DFT results

Task: estimate the r2SCAN+rVV10 result for amorphous Ge17Ag5Se50S28 (remark: a learned potential made the glass).
Answer: specific heat capacity in the harmonic approximation at 100 K 0.240 J/(g K), specific heat capacity in the harmonic approximation at 150 K 0.292 J/(g K), specific heat capacity in the harmonic approximation at 200 K 0.322 J/(g K), specific heat capacity in the harmonic approximation at 250 K 0.339 J/(g K), specific heat capacity in the harmonic approximation at room temperature 0.349 J/(g K) and specific heat capacity in the harmonic approximation at 400 K 0.360 J/(g K)

Q: What does DFT (r2SCAN) give for CaZn₂Ga₃ (P6/mmm, #191)?
A: The Fermi-level DOS projected onto Ca 3d orbitals (per eV per Ca atom) is 0.31, the Fermi-level DOS projected onto Zn 3d orbitals (per eV per Zn atom) is 0.013, the Fermi-level DOS projected onto Ga 4s orbitals (per eV per Ga atom) is 0.11 and the Fermi-level DOS projected onto Ga 4p orbitals (per eV per Ga atom) is 0.30.

Q: What does DFT (r2SCAN) give for LaAu₂O₄ (C2/c, #15) (300 K)?
A: The median mean free path of heat-carrying phonons is 47 nm, the median vg (heat carriers) is 2.1 km s⁻¹ and the median heat-carrier lifetime is 21 ps.

Q: What does DFT (r2SCAN) give for BeHgZnS₃ (Imm2, #44)?
A: The ΔEf is -0.76 eV atom⁻¹.